First-principles data

When ZrInAl₂ in No. 119 is calculated with WC, the formation energy per atom is -0.4 eV per atom.